[GGA-PBEsol] tetragonal WO3 [P4/ncc]: volume of the conventional unit cell (Z = 4) = 217.7 Å³
[PET-OMat-S (machine-learned potential)] CdZn2SSe2 [P3m1]: volume of the conventional unit cell = 146.7 Å³, number of atoms in the cell = 6
[HISS] Co1 Ga1 Ge1 [F-43m]: volume of the conventional unit cell = 169.6 Å³, number of atoms in the cell = 12
[GGA-PBEsol] Cr4 Hf1 Zr1 [F-43m]: volume of the conventional unit cell (24 atoms) = 347.3 Å³
[r2SCAN+D3(BJ)] C1 S2 [R-3c]: volume of the conventional unit cell (hexagonal axes, 72 atoms) = 1885 Å³, volume per atom = 26.19 Å³
[DFT-LDA] Au4 Bi4 Ca1 [I4/m]: volume of the conventional unit cell (18 atoms) = 455.7 Å³
[r²SCAN] melilite-type Y2Be2SiO7: volume of the conventional unit cell = 252.2 Å³, number of formula units Z = 2
[GGA-PBEsol] Nb3 V2 W3 [Immm]: volume of the conventional unit cell (16 atoms) = 250.8 Å³, volume per atom = 15.68 Å³
[r2SCAN+rVV10] Ga2O3 [Cmc21]: volume of the conventional unit cell (20 atoms) = 281.0 Å³
[DFT-LDA] Ir4 Ru1 [R-3m]: volume of the conventional unit cell (hexagonal axes) = 207.2 Å³, number of atoms in the cell = 15
[HISS] Al1 As1 Ga4 In2 Sb6 [Cm]: volume of the conventional unit cell (28 atoms) = 814.1 Å³, volume per atom = 29.08 Å³
[r²SCAN] P1 Sr4 Ta1 [P4/nmm]: volume of the conventional unit cell (12 atoms) = 491.9 Å³, volume per atom = 40.99 Å³
[mBEEF] C2 Hf3 Sc1 Se2 [P3m1]: volume of the conventional unit cell = 125.6 Å³, number of atoms in the cell = 8
[r²SCAN] Ti9N [R-3m]: volume of the conventional unit cell (hexagonal axes, Z = 3) = 482.1 Å³
[r²SCAN] Sr1 Zn1 [Pnma]: volume of the conventional unit cell = 251.4 Å³, number of atoms in the cell = 8
[GGA-PBEsol] Pt8 Sn1 [I4/mmm]: volume of the conventional unit cell = 278.2 Å³, number of atoms in the cell = 18
[PET-MAD-S 1.6+D3(BJ) (machine-learned potential)] SiO2 [Ima2]: volume of the conventional unit cell (Z = 8) = 419.8 Å³
[vdW-DF-cx] hexagonal CuSe: volume of the conventional unit cell (12 atoms) = 246.3 Å³
[GGA-PBEsol] C3 Ga2 Zr5 [R-3m]: volume of the conventional unit cell (hexagonal axes, 30 atoms) = 475.8 Å³
[HSEsol] Hf1 N3 V2 [P21/m]: volume of the conventional unit cell (Z = 2) = 114.2 Å³, volume per atom = 9.519 Å³
[r2SCAN+D4] Bi1 Br1 [C2/m]: volume of the conventional unit cell = 567.7 Å³, number of formula units Z = 8, volume per atom = 35.48 Å³
[r²SCAN] As1 Br2 Cl4 Cs2 Na1 [I4/mmm]: volume of the conventional unit cell = 619.5 Å³, number of formula units Z = 2
[r²SCAN] Co1 Ga2 O7 Sr2 [P-421m]: volume of the conventional unit cell = 351.6 Å³, number of atoms in the cell = 24
[r2SCAN+rVV10] Ag1 B1 S2 [C2/c] (remark: doubtful: it relaxed to a cell whose proportions differ from the given one's by over 8%): volume of the conventional unit cell = 294.6 Å³, number of formula units Z = 4, volume per atom = 18.42 Å³